DFT results

Task: estimate the HSEsol result for lautite (CuAsS) (space group #62).
Answer: volume of the unit cell (12 atoms) 227.3 Å³ and volume per atom 18.94 Å³

Task: estimate the hybrid DFT (HSE06) result for ZnAl4Sb4S (space group R3m).
Answer: unit cell volume (hexagonal axes) 830.1 Å³ and number of atoms in the cell 30

Q: What does DFT (r2SCAN) give for La2Ir5P3 (space group Ibam)?
A: The volume of the conventional unit cell (Z = 4) is 697.2 Å³ and the volume per atom is 17.43 Å³.

Task: estimate the MACE-MPA-0 (machine-learned potential) result for BiInSe$_2$ (space group #15).
Answer: volume of the conventional unit cell (Z = 4) 470.3 Å³

Q: What does DFT-PBEsol give for ZnRu$_3$Si$_2$ (space group #123)?
A: The unit cell volume is 75.67 Å³ and the number of atoms in the cell is 6.

Task: estimate the DFT (LDA) result for Ti$_2$OTe$_2$ (space group #139).
Answer: unit cell volume (Z = 2) 205.6 Å³ and volume per atom 20.56 Å³

Task: estimate the SevenNet-0 (machine-learned potential) result for Ni3Bi2S2 (space group C2/m).
Answer: cell volume 517.6 Å³, number of formula units Z 4 and volume per atom 18.49 Å³

Task: estimate the DFT (r2SCAN) result for Be$_2$Cu$_2$GeO$_5$ (space group #9).
Answer: volume of the unit cell 1624 Å³ and number of atoms in the cell 160